DFT results

With r2SCAN+rVV10, we obtain for orthorhombic La2PdAs (Cmcm, orthorhombic) an ε″ (interband, 3 eV) of 10 and an ε″ (interband, 5 eV) of 7.7.
With r²SCAN, we obtain for cubic ScMgNiRh (F-43m, cubic) an ε″ (interband, 0.5 eV) of 79, an ε″ (interband, 0.75 eV) of 46, an ε″ (interband, 1 eV) of 40, an ε″ (interband, 1.25 eV) of 25, an ε″ (interband, 1.5 eV) of 15 and an ε″ (interband, 2 eV) of 11.